Simulation summary

Calculations on rhombohedral Bi2 Hf1 Pt2 Sr1 in R3m, rhombohedral with PET-MAD-S 1.6 (machine-learned potential) yield a conventional cell volume (hexagonal axes) of 470.9 Å³ and a number of atoms in the cell of 18.
With PBE+D3(BJ), we obtain for monoclinic Al1 In1 N1 Sb1 in Pm, monoclinic a conventional cell volume of 158.4 Å³ and a number of atoms in the cell of 8.
Calculations on triclinic Ga15 Ir1 O40 Sn7 Ti1 in P1, triclinic with r2SCANh yield a conventional cell volume of 759.7 Å³, a number of formula units Z of 1 and a volume per atom of 11.87 Å³.
Calculations on monoclinic rubidium lead trichloride in Cm, monoclinic with r2SCAN+rVV10 yield a conventional cell volume of 330.0 Å³ and a number of formula units Z of 2.
Calculations on orthorhombic Hg1 Se2 Te2 Zn3 in Amm2, orthorhombic with B1WC yield a conventional cell volume of 423.3 Å³ and a number of formula units Z of 2.
With vdW-DF, we obtain for cubic Al5 Co4 Si3 in P-43m, cubic a conventional cell volume of 177.6 Å³ and a number of atoms in the cell of 12.
With r2SCAN+U, we obtain for Cs2LiMnO4 in Cmc21 a conventional cell volume (32 atoms) of 593.0 Å³.
With DFT (PBEsol), we obtain for tetragonal Al1 Li1 O4 Zn2 in I-42m, tetragonal a conventional cell volume (Z = 2) of 175.1 Å³ and a volume per atom of 10.95 Å³.
Calculations on tetragonal Al1 Ru1 Ta1 in I4mm, tetragonal with PET-MAD-S 1.6 (machine-learned potential) yield a conventional cell volume of 90.93 Å³, a number of formula units Z of 2 and a volume per atom of 15.15 Å³.
With HSE06+D3, we obtain for Au2O3Se3S in P21/m a conventional cell volume (18 atoms) of 332.1 Å³.
Calculations on monoclinic As1 In6 P4 Sb1 in Cm, monoclinic with DFT (PBEsol) yield a conventional cell volume (Z = 2) of 653.6 Å³ and a volume per atom of 27.23 Å³.
With MACE-MPA-0 (machine-learned potential), we obtain for trigonal Br2 Cl1 K3 in P-3m1, trigonal a conventional cell volume of 215.2 Å³ and a number of atoms in the cell of 6.